Q: What does hybrid DFT (HSE06) give for Al3InO4 (Amm2)?
A: The cell volume V is 223.5 Å³ and the number of atoms in the cell is 16.

Q: What does r2SCAN+rVV10 give for Rb6KO4 (P63mc)?
A: The cell volume V is 516.6 Å³ and the number of formula units Z is 2.

Task: estimate the DFT (LDA) result for Sn₂Pb₂S₂TeSe (Pm, #6).
Answer: cell volume V 213.3 Å³, number of formula units Z 1 and volume per atom 26.66 Å³

Task: estimate the DFT-PBE result for NaCl-type molybdenum mononitride.
Answer: cell volume V 81.46 Å³ and number of formula units Z 4

Task: estimate the hybrid DFT (HSE06) result for Ga4SnAs2Se (I-42m).
Answer: cell volume V (Z = 2) 399.5 Å³

Task: estimate the DFT-PBEsol result for NbV₂In (Fm3̄m, #225).
Answer: cell volume V 257.9 Å³ and number of atoms in the cell 16

Q: What does DFT (r2SCAN) give for rubidium monouranate (Rb₂UO₄) (I4/mmm, #139)?
A: The cell volume V (14 atoms) is 265.4 Å³.

Task: estimate the DFT-PBE result for rock-salt rubidium bromide (Fm3̄m, #225).
Answer: cell volume V 346.1 Å³, number of formula units Z 4 and volume per atom 43.27 Å³